DFT results

formula, symmetry, theory, result
NiBO3, R-3c, r2SCAN+U, volume magnetization μ_0M 0.28 T; spin polarization at the Fermi level 100 %
PuAgNa₂I₆, R3, r2SCAN+U, volume magnetization μ_0M 0.15 T